First-principles data

| formula | method | remark | result |
|---|---|---|---|
| P63/mmc MoSe2(0001) on R-3m RbLuO2(0001) | r²SCAN+rVV10 | - | work per unit area to separate the interface into two free surfaces 0.365 J m⁻²; shortest nearest-neighbour distance across the interface 3.66 angstrom; interface dipole potential 2.86 eV |
| Rh(100) (Fm-3m)/LaPd3(100) (Pm-3m) interface | r²SCAN+rVV10 | - | work per unit area to separate the interface into two free surfaces 3.93 J m⁻²; shortest nearest-neighbour distance across the interface 2.68 angstrom; work function difference (Rh minus LaPd3) 0.476 eV |
| NiAl(110)/VC(001) (rock salt structure) interface | r²SCAN+rVV10 | - | reversible work per unit area to separate the interface into two free surfaces 2.14 J m⁻²; W_adh (upper limit 2 × metal surface energy) 2.14 J m⁻²; Young–Dupré contact angle 86.1 degrees; interfacial separation 1.85 angstrom |
| P63/mmc AuSn(10-10) on I-4 InPS4(100) | r²SCAN+rVV10 | this method failed a lab check: work of separation | work per unit area to separate the interface into two free surfaces 0.60 J m⁻² |
| Zr9S2(001) (I41/amd)/Cu2HgSiTe4(001) (I-42m) interface | r²SCAN+rVV10 | this method failed a lab check: work of separation | work per unit area to separate the interface into two free surfaces 2.90 J m⁻² |
| Mo2GaC(0001) (P63/mmc)/MgGeP2(110) (I-42d) interface | r²SCAN+rVV10 | this method failed a lab check: work of separation | work per unit area to separate the interface into two free surfaces 3.44 J m⁻² |
| PtSi(101) (Pnma)/Ti2GaN(10-10) (P63/mmc) interface | r²SCAN+rVV10 | - | work per unit area to separate the interface into two free surfaces 2.07 J m⁻²; shortest nearest-neighbour distance across the interface 2.55 angstrom; work function difference (PtSi minus Ti2GaN) 1.08 eV |
| SrZn2As2(0001) (P-3m1)/TaON(100) (P21/c) interface | r²SCAN+rVV10 | - | work per unit area to separate the interface into two free surfaces 0.608 J m⁻²; shortest nearest-neighbour distance across the interface 1.99 angstrom; interface dipole potential -0.260 eV |
| Ir(001)/In2O3(0001) (corundum structure) interface | r²SCAN+rVV10 | this method failed a lab check: a work of adhesion's change between two substrates | reversible work per unit area to separate the interface into two free surfaces 1.70 J m⁻²; W_adh (upper limit 2 × metal surface energy) 1.70 J m⁻²; Young–Dupré contact angle 121 degrees |
| Bi(0001) (R-3m)/LaOF(101) (P4/nmm) interface | r²SCAN+rVV10 | this method failed a lab check: work of separation | work per unit area to separate the interface into two free surfaces 0.31 J m⁻² |
| Pnma LaGaO3(001) on Fm-3m SnTe(110) | r²SCAN+rVV10 | - | work per unit area to separate the interface into two free surfaces 0.61 J m⁻²; shortest nearest-neighbour distance across the interface 2.19 angstrom; interface dipole potential -0.24 eV |
| CsAu(100) (Pm-3m)/BaSnO3(100) (Pm-3m) interface, fit 2 | r²SCAN+rVV10 | - | work per unit area to separate the interface into two free surfaces 0.533 J m⁻²; shortest nearest-neighbour distance across the interface 3.16 angstrom; interface dipole potential -2.33 eV |